FeRu$_2$B$_3$ (R32, #155) was studied in r²SCAN, where its cell volume V (hexagonal axes, Z = 3) equals 170.1 Å³.
TaNbCo$_4$B$_4$ (Cmmm, #65) was studied in optB86b-vdW, where its cell volume V equals 191.8 Å³, its number of atoms in the cell equals 20 and its volume per atom equals 9.589 Å³.
Within PBE+D3(BJ), Mo$_4$S$_3$Se$_5$ (P3m1, #156) is found to have a cell volume V of 225.1 Å³ and a number of formula units Z of 1.
Within r²SCAN, scheelite-type BaWO4 (I41/a) is found to have a cell volume V (24 atoms) of 404.6 Å³.
CrB-type scandium monosilicide (Cmcm, #63) was studied in GGA-PBEsol, where its cell volume V equals 141.1 Å³ and its number of formula units Z equals 4.
Within HSE, CuAl$_3$Sb$_2$Te$_2$ (P-4m2, #115) is found to have a cell volume V (Z = 1) of 228.0 Å³.
ZnBeSeTe (P3m1, #156) was studied in HSE, where its cell volume V equals 273.9 Å³, its number of formula units Z equals 3 and its volume per atom equals 22.82 Å³.
CrMn2AlB4 (Pmmm) was studied in HSE, where its cell volume V (Z = 1) equals 65.18 Å³ and its volume per atom equals 8.148 Å³.
Within r²SCAN, VMoC$_2$ (P6$_3$/mmc, #194) is found to have a cell volume V (Z = 2) of 76.88 Å³.
Ta$_4$Mo$_3$ (C2/m, #12) was studied in r²SCAN, where its cell volume V equals 235.6 Å³ and its number of atoms in the cell equals 14.
Within DFT-LDA, ScCo2Ag (P4/mmm) is found to have a cell volume V of 53.06 Å³, a number of formula units Z of 1 and a volume per atom of 13.27 Å³.
In$_2$NSb (P3m1, #156) was studied in DFT-LDA, where its cell volume V (Z = 1) equals 92.35 Å³.
Within PET-OMat-S (machine-learned potential), GePbCSn (Pmm2, #25) is found to have a cell volume V of 97.89 Å³ and a number of atoms in the cell of 4.
Mg$_6$PbO$_8$ (Fm-3m, #225) was studied in r²SCAN+rVV10, where its cell volume V equals 633.9 Å³, its number of formula units Z equals 4 and its volume per atom equals 10.56 Å³.
Ca$_4$CI$_4$ (I4/mmm, #139) was studied in GGA-PBEsol, where its cell volume V equals 510.7 Å³ and its number of atoms in the cell equals 18.
metatelluric acid (H$_2$TeO$_4$) (P2$_1$/c, #14) was studied in r²SCAN+D4, where its cell volume V equals 130.6 Å³ and its number of atoms in the cell equals 14.
BaPbTeO$_6$ (P312, #149) was studied in MACE-MPA-0 (machine-learned potential), where its cell volume V (Z = 1) equals 157.0 Å³.
HfTiGe$_2$O$_8$ (I-4, #82) was studied in BEEF-vdW, where its cell volume V equals 246.3 Å³, its number of formula units Z equals 2 and its volume per atom equals 10.26 Å³.
Within r²SCAN, RbMgBO3 (P213) is found to have a cell volume V (24 atoms) of 333.6 Å³ and a volume per atom of 13.90 Å³.
MoCo$_2$ (Cmcm, #63) was studied in r²SCAN+rVV10+SOC, where its cell volume V (Z = 4) equals 140.0 Å³.
Ag5Se4 (I4/m) was studied in PET-MAD-S 1.6 (machine-learned potential), where its cell volume V equals 459.4 Å³ and its number of atoms in the cell equals 18.
C$_7$H$_4$F$_2$Se (P2$_1$/m, #11) was studied in HSE06+D3, where its cell volume V equals 391.2 Å³ and its number of formula units Z equals 2.
RuCo$_5$ (P-62m, #189) was studied in GGA-PBEsol, where its cell volume V (6 atoms) equals 64.47 Å³.
Within r²SCAN, SrPtP (P-6m2, #187) is found to have a cell volume V (3 atoms) of 65.94 Å³.
Sr$_2$Bi$_2$Se$_5$ (P-3m1, #164) was studied in DFT-LDA, where its cell volume V equals 252.9 Å³, its number of formula units Z equals 1 and its volume per atom equals 28.10 Å³.
Within r²SCAN+rVV10, anti-Ruddlesden–Popper Ba4As2O (I4/mmm) is found to have a cell volume V of 454.4 Å³, a number of atoms in the cell of 14 and a volume per atom of 32.46 Å³.
TiGe$_3$ (Pm-3m, #221) was studied in GGA-PBEsol, where its cell volume V equals 65.76 Å³ and its number of formula units Z equals 1.
W$_2$Se (C2/m, #12) was studied in MACE-MPA-0 (machine-learned potential), where its cell volume V equals 430.8 Å³, its number of formula units Z equals 8 and its volume per atom equals 17.95 Å³.
Within SevenNet-l3i5 (machine-learned potential), NaLiY$_2$Se$_4$ (Cm, #8) is found to have a cell volume V of 395.2 Å³, a number of formula units Z of 2 and a volume per atom of 24.70 Å³.
LiAlSe2 (R-3m) was studied in r²SCAN, where its cell volume V (hexagonal axes, Z = 3) equals 224.1 Å³ and its volume per atom equals 18.68 Å³.
Within r²SCAN+rVV10, Na$_4$ZrTe$_4$ (Pnma, #62) is found to have a cell volume V of 1173 Å³ and a number of formula units Z of 4.
Within r²SCAN, Sc$_3$Zr$_2$N$_5$ (C2/m, #12) is found to have a cell volume V of 232.6 Å³ and a number of atoms in the cell of 20.